| crystal | symmetry | method | conventional cell volume (hexagonal axes, 48 atoms) [Å³] |
|---|---|---|---|
| SnPu3Rb4Te8 | R-3m | r2SCAN+rVV10 | 1836 |